DFT (LDA) gives InAg₃Mg₂(112̄0) surface (space group P3̄m1, No. 164) (t_film = 9.4 Å) a work function of 4.33 eV.
hybrid DFT (HSE06) gives the (100) surface of La2Ag2O5 (space group C2/m) (6.1 Å film) (remark: doubtful) a work function of 4.88 eV.
optPBE-vdW predicts that the (11-20) surface of Sc2N (space group P63mc) (9.6 Å film) has a work function of 3.25 eV.
DFT (r2SCAN) predicts that the (10-17) surface of Zr2MnFe3 (space group R-3m) has a work function of 3.62 eV.
DFT (r2SCAN) gives Co₃Fe₂Ge(011̄1) surface (space group P3̄m1, No. 164) a work function of 3.99 eV.
optB86b-vdW predicts that the (110) surface of AgAl3 (space group P4/nmm) (8.1 Å film) has a work function of 4.59 eV.
DFT (r2SCAN) predicts that Sn₆Fe₆Lu(112̄0) surface (space group P6/mmm, No. 191) has a work function of 4.04 eV.
DFT (PBEsol) predicts that ZnPt₂Rh(101̄0) surface (space group R3̄m, No. 166) (t_film = 7.9 Å) has a work function of 5.09 eV.
DFT (r2SCAN) predicts that Mo₂V₃Nb₂(101̄1) surface (space group R3̄m, No. 166) (t_film = 7.5 Å) has a work function of 3.74 eV.
DFT (r2SCAN) predicts that the (510) surface of Fe9Co4 (space group I4/m) has a work function of 4.92 eV.
DFT (r2SCAN) gives the (331) surface of Co2VSi (space group Fm-3m) a work function of 4.59 eV.
DFT (r2SCAN) gives Al₃Hf₃C₅(101̄1) surface (space group P6₃/mmc, No. 194) (terminated by Al (out of AlC) over C, Al (out of HfAl₂), C (out of AlC), Al (out of HfAlC), C, Hf, HfC (out of HfAlC), Al (out of AlC), C, HfAl (out of HfAl₂), C, C (out of AlC), AlC (out of HfAlC) and C) a work function of 3.33 eV.